{"compound": "CaAgGe2", "system": "(010) film, about 8 Å thick (on the ordered crystal's own axes), with Au for the outermost Ag", "method": "hybrid DFT (HSE06)", "near-Fermi-level density of states (DOS, window half-width ≈ 0.2 eV) [states/eV per atom]": 0.389}
{"compound": "Ge4Ni3Y2Zn", "space_group": "No. 115", "system": "P = 12 GPa", "method": "N12", "near-Fermi-level density of states (DOS, window half-width ≈ 0.2 eV) [states/eV per atom]": 0.334}
{"compound": "MoV3", "space_group": "No. 63", "method": "vdW-DF-cx", "near-Fermi-level density of states (DOS, window half-width ≈ 0.2 eV) [states/eV per atom]": 1.338}
{"compound": "AgTi2", "space_group": "No. 139", "system": "-2.25% [001] uniaxial strain", "method": "mBEEF", "near-Fermi-level density of states (DOS, window half-width ≈ 0.2 eV) [states/eV per atom]": 0.450, "average v_F [10⁵ m/s]": 4.248}
{"compound": "ordered TiP0.5Sb0.5", "space_group": "No. 194", "method": "optB88-vdW", "near-Fermi-level density of states (DOS, window half-width ≈ 0.2 eV) [states/eV per atom]": 0.400}
{"compound": "C2CrV2", "space_group": "No. 36", "method": "TPSS", "near-Fermi-level density of states (DOS, window half-width ≈ 0.2 eV) [states/eV per atom]": 0.661}
{"compound": "Hf2C", "space_group": "R-3m", "method": "AM05", "near-Fermi-level density of states (DOS, window half-width ≈ 0.2 eV) [states/eV per atom]": 0.532, "average v_F [10⁵ m/s]": 4.021}
{"compound": "CaIrRh3Y", "space_group": "No. 160", "method": "LAK", "near-Fermi-level density of states (DOS, window half-width ≈ 0.2 eV) [states/eV per atom]": 0.778}